r2SCAN+rVV10 gives a hexagonal YSi2 (11-20)/fluorite-type RaF2 (111) junction a shortest nearest-neighbour distance across the interface of 2.19 Å and an interface dipole (ID) of 0.86 eV.